compound, space group, method, result
HfRuSi2, Immm, r²SCAN, states at the Fermi level per eV per atom of its element (Hf 5d) 0.48; states at the Fermi level per eV per atom of its element (Ru 4d) 0.47; states at the Fermi level per eV per atom of its element (Si 3p) 0.11
CdSn3O4, No. 107, HSE06+D3, lattice constant a 5.377 Å; lattice constant c 9.278 Å; density 6.592 g/cm³; mean distance to the nearest neighbour 2.187 Å; shortest distance from Cd to its first shell of neighbours 2.257 Å; longest distance from Cd to its first shell of neighbours 2.257 Å